When TlPbI2Cl (Cmcm) is calculated with r2SCAN+rVV10, the principal component of the electric field gradient at the thallium site is -4.24 ×10²¹ V/m², the ηQ(Tl) is 0.24, the principal component of the electric field gradient at the lead site is 15.2 ×10²¹ V/m², the ηQ(Pb) is 0.11, the principal component of the electric field gradient at the iodine site is -17.8 ×10²¹ V/m² and the ηQ(I) is 0.02. When TlCdVCl₆ (C2/c) is calculated with r2SCAN+U+rVV10, the principal component of the electric field gradient at the thallium site is -3.45 ×10²¹ V/m², the ηQ(Tl) is 0.35, the principal component of the electric field gradient at the cadmium site is 1.99 ×10²¹ V/m², the ηQ(Cd) is 0.75, the principal component of the electric field gradient at the vanadium site is 6.81 ×10²¹ V/m² and the ηQ(V) is 0.72. When TlNiP3O9 (R3) is calculated with r2SCAN+U, the principal component of the electric field gradient at the thallium site is -11.6 ×10²¹ V/m², the ηQ(Tl) is 0.00, the principal component of the electric field gradient at the nickel site is 0.197 ×10²¹ V/m², the ηQ(Ni) is 0.00, the Ni NQCC (absolute value) is 0.773 MHz and the highest nuclear quadrupole resonance frequency of nickel is 0.387 MHz. When C₃₂H₃₀Fe₂N₄O₂ (P1̄) is calculated with r2SCAN+rVV10, the principal component of the electric field gradient at the iron site is 11.5 ×10²¹ V/m², the ηQ(Fe) is 0.04, the principal component of the electric field gradient at the oxygen site is -16.6 ×10²¹ V/m², the ηQ(O) is 0.14, the O NQCC (absolute value) is 10.3 MHz and the highest nuclear quadrupole resonance frequency of oxygen is 3.07 MHz. We ran r2SCAN+rVV10 on Fr₂KYBr₆ (Fm3̄m) and found that its principal component of the electric field gradient at the francium site is 0.00 ×10²¹ V/m², its principal component of the electric field gradient at the potassium site is 0.00 ×10²¹ V/m², its principal component of the electric field gradient at the yttrium site is 0.00 ×10²¹ V/m², its principal component of the electric field gradient at the bromine site is 6.12 ×10²¹ V/m², its ηQ(Br) is 0.00 and its Br NQCC (absolute value) is 45.7 MHz. When ThZnAsN (R3̄m) is calculated with DFT-r2SCAN, the principal component of the electric field gradient at the thorium site is 11.4 ×10²¹ V/m², the ηQ(Th) is 0.00, the Th NQCC (absolute value) is 861 MHz, the highest nuclear quadrupole resonance frequency of thorium is 258 MHz, the principal component of the electric field gradient at the zinc site is 2.67 ×10²¹ V/m² and the ηQ(Zn) is 0.00. We ran r2SCAN+rVV10 on SrAcAgTe₃ (P2₁/m) and found that its principal component of the electric field gradient at the actinium site is -3.91 ×10²¹ V/m² and its ηQ(Ac) is 0.55. When Ba₂CuZn₃ (Fmmm) is calculated with DFT-r2SCAN, the principal component of the electric field gradient at the copper site is 5.09 ×10²¹ V/m², the ηQ(Cu) is 0.09, the Cu NQCC (absolute value) is 27.1 MHz and the highest nuclear quadrupole resonance frequency of copper is 13.6 MHz. We ran DFT-r2SCAN on Sr6PN2F3 (C2/m) and found that its principal component of the electric field gradient at the phosphorus site is 3.76 ×10²¹ V/m², its ηQ(P) is 0.05, its principal component of the electric field gradient at the nitrogen site is 0.95 ×10²¹ V/m², its ηQ(N) is 0.40, its N NQCC (absolute value) is 0.468 MHz and its highest nuclear quadrupole resonance frequency of nitrogen is 0.397 MHz. When Y₃Si₂O₆Cl₅ (C2/m) is calculated with DFT-r2SCAN, the principal component of the electric field gradient at the silicon site is 3.75 ×10²¹ V/m² and the ηQ(Si) is 0.62. When TaNb2B2 (P4/mbm) is calculated with DFT-r2SCAN, the principal component of the electric field gradient at the tantalum site is 5.54 ×10²¹ V/m², the ηQ(Ta) is 0.00, the Ta NQCC (absolute value) is 425 MHz, the highest nuclear quadrupole resonance frequency of tantalum is 91.0 MHz, the principal component of the electric field gradient at the niobium site is 1.43 ×10²¹ V/m² and the ηQ(Nb) is 0.73. When CsMnScSe₃ (Cmcm) is calculated with r2SCAN+rVV10, the principal component of the electric field gradient at the cesium site is 7.81 ×10²¹ V/m², the ηQ(Cs) is 0.34, the Cs NQCC (absolute value) is 0.648 MHz, the highest nuclear quadrupole resonance frequency of cesium is 0.137 MHz, the principal component of the electric field gradient at the manganese site is -2.76 ×10²¹ V/m² and the ηQ(Mn) is 0.11. When CsAc(SeO₃)₂ (C2/c) is calculated with DFT-r2SCAN, the principal component of the electric field gradient at the selenium site is -34.8 ×10²¹ V/m² and the ηQ(Se) is 0.19. When Na₂MgZnSb₂ (Ibam) is calculated with r2SCAN+rVV10, the principal component of the electric field gradient at the antimony site is -8.16 ×10²¹ V/m², the ηQ(Sb) is 0.60, the Sb NQCC (absolute value) is 107 MHz and the highest nuclear quadrupole resonance frequency of antimony is 30.3 MHz. When CaCu₆Ga₁₂ (R3̄m) is calculated with DFT-r2SCAN, the principal component of the electric field gradient at the calcium site is -3.24 ×10²¹ V/m², the ηQ(Ca) is 0.00, the Ca NQCC (absolute value) is 3.20 MHz, the highest nuclear quadrupole resonance frequency of calcium is 0.686 MHz, the principal component of the electric field gradient at the copper site is -0.26 ×10²¹ V/m² and the ηQ(Cu) is 0.07. We ran r2SCAN+rVV10 on C₉H₁₀BrIO (P1̄) and found that its principal component of the electric field gradient at the oxygen site is -17.0 ×10²¹ V/m², its ηQ(O) is 0.80, its O NQCC (absolute value) is 10.5 MHz, its highest nuclear quadrupole resonance frequency of oxygen is 2.87 MHz, its principal component of the electric field gradient at the iodine site is -137 ×10²¹ V/m² and its ηQ(I) is 0.63. When TlBiHgCl6 (P-31c) is calculated with r2SCAN+rVV10, the principal component of the electric field gradient at the thallium site is 0.113 ×10²¹ V/m², the ηQ(Tl) is 0.00, the principal component of the electric field gradient at the bismuth site is 1.65 ×10²¹ V/m², the ηQ(Bi) is 0.00, the Bi NQCC (absolute value) is 16.8 MHz and the highest nuclear quadrupole resonance frequency of bismuth is 2.81 MHz. We ran DFT-r2SCAN on Mg₂UO₂(PO₄)₂ (C2/m) and found that its principal component of the electric field gradient at the phosphorus site is -1.32 ×10²¹ V/m² and its ηQ(P) is 0.47. When Sr₂Pt₄GaSi₃ (P4̄m2) is calculated with DFT-r2SCAN, the principal component of the electric field gradient at the strontium site is 2.45 ×10²¹ V/m², the ηQ(Sr) is 0.06, the Sr NQCC (absolute value) is 18.1 MHz, the highest nuclear quadrupole resonance frequency of strontium is 3.01 MHz, the principal component of the electric field gradient at the gallium site is -2.16 ×10²¹ V/m² and the ηQ(Ga) is 0.00. When β-Cu₂HgI₄ (I4̄2m) is calculated with r2SCAN+rVV10, the principal component of the electric field gradient at the copper site is 0.142 ×10²¹ V/m², the ηQ(Cu) is 0.00, the Cu NQCC (absolute value) is 0.756 MHz, the highest nuclear quadrupole resonance frequency of copper is 0.378 MHz, the principal component of the electric field gradient at the iodine site is -30.4 ×10²¹ V/m² and the ηQ(I) is 0.94. When Fe3Sn (Pm-3m) is calculated with DFT-r2SCAN, the principal component of the electric field gradient at the iron site is -5.07 ×10²¹ V/m², the ηQ(Fe) is 0.00 and the principal component of the electric field gradient at the tin site is 0.00 ×10²¹ V/m². We ran DFT-r2SCAN on PdPtSb₂ (P3̄m1) and found that its principal component of the electric field gradient at the palladium site is -6.20 ×10²¹ V/m², its ηQ(Pd) is 0.00, its Pd NQCC (absolute value) is 98.9 MHz, its highest nuclear quadrupole resonance frequency of palladium is 29.7 MHz, its principal component of the electric field gradient at the antimony site is 3.01 ×10²¹ V/m² and its ηQ(Sb) is 0.00. We ran DFT-r2SCAN on EuYCuSeS₂ (Cmcm) and found that its principal component of the electric field gradient at the copper site is 1.96 ×10²¹ V/m², its ηQ(Cu) is 0.62, its Cu NQCC (absolute value) is 10.4 MHz, its highest nuclear quadrupole resonance frequency of copper is 5.53 MHz, its principal component of the electric field gradient at the selenium site is -7.54 ×10²¹ V/m² and its ηQ(Se) is 0.45. When Ti₂Ni₄Cu₃ (P3̄m1) is calculated with DFT-r2SCAN, the principal component of the electric field gradient at the titanium site is 1.17 ×10²¹ V/m², the ηQ(Ti) is 0.00, the Ti NQCC (absolute value) is 7.01 MHz and the highest nuclear quadrupole resonance frequency of titanium is 1.50 MHz.